Simulation summary

## orthorhombic Rh5IrGa6 (Immm, No. 71)
DFT-r2SCAN results
volume per atom: 14 Å³/atom

## monoclinic K3PrEr2Se6 (C2/m, No. 12)
r²SCAN+rVV10 results
volume per atom: 29 Å³/atom

## orthorhombic LaMgRu (Cmce, No. 64)
DFT-r2SCAN results
volume per atom: 24 Å³/atom

## monoclinic Li12B2P3O4(PO4)3 (P21, No. 4)
r²SCAN+rVV10 results
volume per atom: 10 Å³/atom

## ScS0.233As0.767 (Fm-3m, No. 225), configurationally random alloy
DFT-r2SCAN results
volume per atom: 20 Å³/atom

## cubic VRu2Hg (Fm-3m, No. 225), P = 10 GPa
PET-MAD-S 1.6 (machine-learned potential) results
volume per atom: 14 Å³/atom

## trigonal Sr3YAl8 (P3m1, No. 156)
PET-OMat-S (machine-learned potential) results
volume per atom: 23 Å³/atom

## monoclinic Y2Co2RhSi (C2/m, No. 12)
DFT-HSE06 results
volume per atom: 16 Å³/atom